Simulation summary

## C24H12B2N4O4 [P-1]
r2SCAN+rVV10 results
hull distance: 396 meV/atom
E_coh: 5.65 eV atom⁻¹
mass density: 1.51 g/cm3

## NiFeGaO4 [Imma]
r2SCAN+U results
hull distance: 18 meV/atom
mass density: 5.73 g/cm3

## Ba4AsH5 [C2/m]
r2SCAN+rVV10 results
hull distance: 80 meV/atom
E_coh: 3.13 eV atom⁻¹
mass density: 4.24 g/cm3

## KLiTeCl6 [P312]
r2SCAN+rVV10 results
hull distance: 26 meV/atom
E_coh: 2.87 eV atom⁻¹
mass density: 2.54 g/cm3
SOC-corrected formation energy: -1.424 eV atom⁻¹

## TlLaZnTe3 [Cmcm]
r2SCAN+rVV10 results
hull distance: 31 meV/atom
E_coh: 3.66 eV atom⁻¹
mass density: 6.49 g/cm3
SOC-corrected formation energy: -0.998 eV atom⁻¹

## TlPb2LaBr8 [P2/m]
r2SCAN+rVV10 results
hull distance: 91 meV/atom
E_coh: 3.43 eV atom⁻¹
mass density: 5.16 g/cm3
SOC-corrected formation energy: -1.314 eV atom⁻¹

## molybdenum pentachloride (MoCl5) [P-1]
r2SCAN+U+rVV10 results
hull distance: 0.0 meV/atom
mass density: 3.04 g/cm3
experiment: MoCl5 (C2/m): density 2928 kg/m³ (298 K)

## C10H8CdN6S2 [Cmce]
r2SCAN+rVV10 results
hull distance: 245 meV/atom
E_coh: 4.87 eV atom⁻¹
mass density: 2.01 g/cm3

## chalcopyrite copper gallium sulfide [I-42d]
r2SCAN results
hull distance: 0.0 meV/atom
E_coh: 3.87 eV atom⁻¹
mass density: 4.41 g/cm3
experiment: density 4.35 g/cm³ (gallite, calculated from X-ray cell)

## NaDyTe2 [R-3m]
r2SCAN+rVV10 results
remark: 4f levels left out
hull distance: 0.0 meV/atom
mass density: 5.92 g/cm3
SOC-corrected formation energy: -1.554 eV atom⁻¹

## KLiTiTe3 [P21/m]
r2SCAN+rVV10 results
hull distance: 27 meV/atom
E_coh: 3.51 eV atom⁻¹
mass density: 4.57 g/cm3
SOC-corrected formation energy: -1.014 eV atom⁻¹

## NaCoH2BP2O9 [P21/c]
r2SCAN+U results
hull distance: 0.0 meV/atom
mass density: 2.94 g/cm3
experiment: NaCoH2BP2O9 (monoclinic): density 2.905 g/cm³ (calculated from X-ray cell)